DFT results

| Compound | Symmetry | Functional | Result |
|---|---|---|---|
| Sc4Mg3Co | P4/mmm | DFT-r2SCAN | imaginary part of the dielectric constant due to interband transitions at 3 eV 9.6; imaginary part of the dielectric constant due to interband transitions at 5 eV 7.1 |
| Pd2AuGa | Fmmm | DFT-r2SCAN | imaginary part of the dielectric constant due to interband transitions at 3 eV 12; imaginary part of the dielectric constant due to interband transitions at 5 eV 6.3 |
| hexagonal MnNiGa | P63/mmc | DFT-r2SCAN | imaginary part of the dielectric constant due to interband transitions at 3 eV 10; imaginary part of the dielectric constant due to interband transitions at 5 eV 8.6 |
| rhombohedral zirconium molybdenum carbide (ZrMoC2) | #166 | DFT-r2SCAN | imaginary part of the dielectric constant due to interband transitions at 0.5 eV 13; imaginary part of the dielectric constant due to interband transitions at 0.75 eV 33; imaginary part of the dielectric constant due to interband transitions at 1 eV 44; imaginary part of the dielectric constant due to interband transitions at 1.25 eV 38; imaginary part of the dielectric constant due to interband transitions at 1.5 eV 30; imaginary part of the dielectric constant due to interband transitions at 2 eV 16 |
| orthorhombic calcium copper phosphide (Ca2CuP) | #38 | DFT-r2SCAN | imaginary part of the dielectric constant due to interband transitions at 0.5 eV 19; imaginary part of the dielectric constant due to interband transitions at 0.75 eV 14; imaginary part of the dielectric constant due to interband transitions at 1 eV 10; imaginary part of the dielectric constant due to interband transitions at 1.25 eV 5.6; imaginary part of the dielectric constant due to interband transitions at 1.5 eV 7.0; imaginary part of the dielectric constant due to interband transitions at 2 eV 14 |
| orthorhombic intermetallic TiNbMn | #74 | DFT-r2SCAN | imaginary part of the dielectric constant due to interband transitions at 0.5 eV 50; imaginary part of the dielectric constant due to interband transitions at 0.75 eV 52; imaginary part of the dielectric constant due to interband transitions at 1 eV 42; imaginary part of the dielectric constant due to interband transitions at 1.25 eV 41; imaginary part of the dielectric constant due to interband transitions at 1.5 eV 40; imaginary part of the dielectric constant due to interband transitions at 2 eV 32 |
| tetragonal intermetallic TiTaRh6 | #123 | DFT-r2SCAN | imaginary part of the dielectric constant due to interband transitions at 0.5 eV 21; imaginary part of the dielectric constant due to interband transitions at 0.75 eV 28; imaginary part of the dielectric constant due to interband transitions at 1 eV 47; imaginary part of the dielectric constant due to interband transitions at 1.25 eV 39; imaginary part of the dielectric constant due to interband transitions at 1.5 eV 37; imaginary part of the dielectric constant due to interband transitions at 2 eV 46 |
| YPd4As2 | P42/mnm | DFT-r2SCAN | imaginary part of the dielectric constant due to interband transitions at 3 eV 8.9; imaginary part of the dielectric constant due to interband transitions at 5 eV 6.1 |
| tetragonal intermetallic CaY2Zn2 | #127 | DFT-r2SCAN | imaginary part of the dielectric constant due to interband transitions at 0.5 eV 83; imaginary part of the dielectric constant due to interband transitions at 0.75 eV 52; imaginary part of the dielectric constant due to interband transitions at 1 eV 33; imaginary part of the dielectric constant due to interband transitions at 1.25 eV 29; imaginary part of the dielectric constant due to interband transitions at 1.5 eV 20; imaginary part of the dielectric constant due to interband transitions at 2 eV 10 |
| HoZnSn2 | P4/nmm | DFT-r2SCAN | imaginary part of the dielectric constant due to interband transitions at 0.5 eV 80; imaginary part of the dielectric constant due to interband transitions at 0.75 eV 33; imaginary part of the dielectric constant due to interband transitions at 1 eV 21; imaginary part of the dielectric constant due to interband transitions at 1.25 eV 16; imaginary part of the dielectric constant due to interband transitions at 1.5 eV 18; imaginary part of the dielectric constant due to interband transitions at 2 eV 25 |
| HfNi2Cu | Pmmn | DFT-r2SCAN | imaginary part of the dielectric constant due to interband transitions at 3 eV 16; imaginary part of the dielectric constant due to interband transitions at 5 eV 12 |
| Y12MgCu6 | Im-3 | DFT-r2SCAN | imaginary part of the dielectric constant due to interband transitions at 3 eV 7.8; imaginary part of the dielectric constant due to interband transitions at 5 eV 5.1 |